crystal & symmetry & experiment & theory & remark & result \\
\hline
SrZn$_5$ & P6/mmm, hexagonal & - & r²SCAN & - & density 6.31 g/cm³; energy above competing phases 27 meV/atom; cohesive energy 1.76 eV/atom; states at Fermi level 0.33 per eV per atom \\
iron-hafnium-boron metallic glass (67 at.% Fe, 8 at.% Hf and 25 at.% B) & - & - & r²SCAN & a learned potential made the glass & density 8.29 g/cm³ \\
ScHf6TaGe16 & Cmm2 & - & r²SCAN & - & density 9.64 g/cm³; energy above competing phases 28 meV/atom; cohesive energy 5.12 eV/atom; states at Fermi level 0.29 per eV per atom \\
PrIr4Ga & P-6m2, hexagonal & - & r²SCAN & - & density 15.40 g/cm³; energy above competing phases 30 meV/atom; states at Fermi level 0.56 per eV per atom \\
amorphous Si57Ca43 oxynitride with 31% N & - & - & r²SCAN+rVV10 & a learned potential made the glass & density 2.89 g/cm³ \\
Ca$_2$V$_2$O$_7$ (calcium pyrovanadate) & P$\bar{1}$, triclinic & - & r²SCAN+rVV10 & - & density 3.45 g/cm³; energy above competing phases -47 meV/atom; cohesive energy 6.15 eV/atom \\
V$_3$Fe$_2$Ru$_2$ & R$\bar{3}$m, rhombohedral & - & r²SCAN & - & density 8.55 g/cm³ \\
amorphous germanium-silicon-tellurium-selenium (44 at.% Ge, 23 at.% Si, 20 at.% Te and 13 at.% Se) & - & - & r²SCAN+rVV10 & a learned potential made the glass & density 4.67 g/cm³ \\
a-Si$_{23}$B$_{12.4}$O$_{64.6}$ & - & - & r²SCAN+rVV10 & a learned potential made the glass & density 2.078 g/cm³; Young's modulus 44.012 GPa; mean coordination of the cations 3.652; mean bond length 1.546 Å; formation energy -2.832 eV/atom \\
HfTiO$_4$ (hafnium titanate) & P$\bar{4}$2$_1$m, tetragonal & HfTiO4 (Pbcn): density 7.21 g/cm³ & r²SCAN+U & - & density 6.99 g/cm³ \\
CaY3C6 & R3c & - & r²SCAN & - & density 4.38 g/cm³; energy above competing phases 103 meV/atom; cohesive energy 6.33 eV/atom; states at Fermi level 0.39 per eV per atom \\
Li3MnAl2NbO7 & Pc & - & r²SCAN & - & density 4.43 g/cm³; energy above competing phases 36 meV/atom; cohesive energy 5.64 eV/atom \\
Zr$_2$PON & Pnnm, orthorhombic & - & r²SCAN+rVV10 & - & density 5.62 g/cm³; energy above competing phases 6 meV/atom; cohesive energy 6.91 eV/atom \\
Ta3GaSi & Pmc21 & - & r²SCAN & - & density 13.29 g/cm³; energy above competing phases 28 meV/atom; cohesive energy 6.79 eV/atom; states at Fermi level 0.25 per eV per atom \\
AgF$_2$ (silver difluoride) & Immm, orthorhombic & AgF2 (Pbca): density 5.942 g/cm³ (293 K) & r²SCAN & - & density 5.76 g/cm³; cohesive energy 2.82 eV/atom \\
Ti$_4$Mn$_3$Fe & P4/mmm, tetragonal & - & r²SCAN & - & density 6.32 g/cm³ \\